According to HSE06 hybrid DFT, Ni<sub>3</sub>CoHf<sub>4</sub>Si<sub>4</sub> in Pmm2, #25 has a volume of the unit cell (12 atoms) of 194.8 Å³.
According to vdW-DF3-opt2, SrLaPd2As2 in P-3m1 has a volume of the unit cell of 137.2 Å³, a number of formula units Z of 1 and a volume per atom of 22.87 Å³.
At the r²SCAN+rVV10 level, Cd<sub>2</sub>SbI in Pna2<sub>1</sub>, #33 shows a volume of the unit cell (16 atoms) of 591.4 Å³.
According to r²SCANh, TiAg<sub>40</sub>Si<sub>7</sub>O<sub>32</sub> in Cm, #8 has a volume of the unit cell of 2272 Å³ and a number of atoms in the cell of 160.
According to GGA-PBEsol, Ba<sub>5</sub>Se<sub>2</sub>S<sub>2</sub>Te in Immm, #71 has a volume of the unit cell of 707.1 Å³, a number of atoms in the cell of 20 and a volume per atom of 35.36 Å³.
According to r²SCAN+U, Nb<sub>2</sub>NiSr<sub>3</sub>O<sub>9</sub> in P-3c1, #165 has a volume of the unit cell of 381.6 Å³, a number of formula units Z of 2 and a volume per atom of 12.72 Å³.
According to HSE06 hybrid DFT, AgK<sub>2</sub>Cs<sub>3</sub>Sb<sub>2</sub> in C2/m, #12 has a volume of the unit cell of 681.3 Å³ and a number of atoms in the cell of 16.
According to r²SCAN+rVV10, SrCs<sub>2</sub>H<sub>2</sub>F<sub>2</sub> in Pbam, #55 has a volume of the unit cell of 342.9 Å³ and a number of formula units Z of 2.
At the PBE+D4 level, Ga<sub>2</sub>In<sub>2</sub>Se<sub>3</sub>Te in P3m1, #156 shows a volume of the unit cell of 225.0 Å³, a number of formula units Z of 1 and a volume per atom of 28.12 Å³.
According to r2SCAN meta-GGA, RuPd5Pt3 in Imm2 (remark: doubtful: the cells may be in different spin or electronic states, so their differences needn't come from the stated change) has a volume of the unit cell (Z = 2) of 268.4 Å³.
According to HSE06 hybrid DFT, CoIrMo<sub>2</sub> in I4/mmm, #139 has a volume of the unit cell of 108.5 Å³ and a number of atoms in the cell of 8.
According to r2SCAN meta-GGA, RuMn<sub>2</sub>C<sub>6</sub>N<sub>6</sub> in P-31m, #162 has a volume of the unit cell of 211.7 Å³ and a number of formula units Z of 1.
According to PET-OMat-S (machine-learned potential), RuCoPtSi6 in Imm2 (remark: doubtful: it relaxed to a cell whose proportions differ from the given one's by over 8%) has a volume of the unit cell of 261.7 Å³, a number of formula units Z of 2 and a volume per atom of 14.54 Å³.
At the r2SCAN meta-GGA level, V8Ge5C4 in P-6m2 shows a volume of the unit cell of 206.4 Å³, a number of atoms in the cell of 17 and a volume per atom of 12.14 Å³.
According to GGA-PBEsol, RhNaKRbH<sub>6</sub> in P3m1, #156 has a volume of the unit cell (10 atoms) of 169.2 Å³.
According to r2SCAN meta-GGA, GdCu3O3 in P2221 has a volume of the unit cell of 388.9 Å³, a number of atoms in the cell of 28 and a volume per atom of 13.89 Å³.